According to r2SCAN with HSE06's shift, amorphous Sb41Ge27Se32 (remark: a learned potential made the glass) has a refractive index at 1550 nm of 4.695.

According to r2SCAN with HSE06's shift, amorphous Te-Se-Ge (18 at.% Se and 12 at.% Ge, balance Te) (remark: a learned potential made the glass) has a refractive index at 1550 nm of 4.302.

At the r2SCAN with HSE06's shift level, amorphous Se-Ge-Sb (16 at.% Ge and 16 at.% Sb, balance Se) (remark: a learned potential made the glass) shows a refractive index at 1550 nm of 2.727.

At the r2SCAN with HSE06's shift level, amorphous S-Ge-Se (26 at.% Ge and 10 at.% Se, balance S) (remark: a learned potential made the glass) shows a refractive index at 1550 nm of 2.068.

At the r2SCAN with HSE06's shift level, amorphous Ge-Se-Te (39 at.% Se and 19 at.% Te, balance Ge) (remark: a learned potential made the glass) shows a refractive index at 1550 nm of 3.507.

At the r2SCAN with HSE06's shift level, amorphous Sb-Se-Ge (33 at.% Se and 20 at.% Ge, balance Sb) (remark: a learned potential made the glass) shows a refractive index at 1550 nm of 4.776.

According to r2SCAN with HSE06's shift, amorphous Se-Ge-Sb (37 at.% Ge and 5 at.% Sb, balance Se) (remark: a learned potential made the glass) has a refractive index at 1550 nm of 2.961.

According to r2SCAN with HSE06's shift, amorphous Te-Ge-P (36 at.% Ge and 13 at.% P, balance Te) (remark: a learned potential made the glass) has a refractive index at 1550 nm of 4.474.

At the r2SCAN with HSE06's shift level, amorphous Ge-Se-Si (40 at.% Se and 12 at.% Si, balance Ge) (remark: a learned potential made the glass) shows a refractive index at 1550 nm of 3.901.

At the r2SCAN with HSE06's shift level, amorphous Se-Te-Ge (38 at.% Te and 14 at.% Ge, balance Se) (remark: a learned potential made the glass) shows a refractive index at 1550 nm of 3.373.

At the r2SCAN with HSE06's shift level, amorphous Te-S-Ag (27 at.% S and 13 at.% Ag, balance Te) (remark: a learned potential made the glass) shows a refractive index at 1550 nm of 4.621.

According to r2SCAN with HSE06's shift, amorphous Si-Te-Ge (36 at.% Te and 28 at.% Ge, balance Si) (remark: a learned potential made the glass) has a refractive index at 1550 nm of 3.964.

At the r2SCAN with HSE06's shift level, amorphous Te-Ge-Sb (29 at.% Ge and 7 at.% Sb, balance Te) (remark: a learned potential made the glass) shows a refractive index at 1550 nm of 4.524.

According to r2SCAN with HSE06's shift, amorphous Se-Ge-Sb (19 at.% Ge and 17 at.% Sb, balance Se) (remark: a learned potential made the glass) has a refractive index at 1550 nm of 2.659.

At the r2SCAN with HSE06's shift level, amorphous Te-Sb-P (27 at.% Sb and 7 at.% P, balance Te) (remark: a learned potential made the glass) shows a refractive index at 1550 nm of 5.074.

According to r2SCAN with HSE06's shift, amorphous Ga30As6Te64 (remark: a learned potential made the glass) has a refractive index at 1550 nm of 3.767.

According to r2SCAN with HSE06's shift, amorphous Te-Ge-As (18 at.% Ge and 9 at.% As, balance Te) (remark: a learned potential made the glass) has a refractive index at 1550 nm of 4.436.

According to r2SCAN with HSE06's shift, amorphous Se-Sb-Ge (39 at.% Sb and 21 at.% Ge, balance Se) (remark: a learned potential made the glass) has a refractive index at 1550 nm of 4.215.

At the r2SCAN with HSE06's shift level, amorphous Ge-Te-Ga (32 at.% Te and 30 at.% Ga, balance Ge) (remark: a learned potential made the glass) shows a refractive index at 1550 nm of 4.290.

According to r2SCAN with HSE06's shift, amorphous As3S7 (remark: a learned potential made the glass) has a refractive index at 1550 nm of 2.321.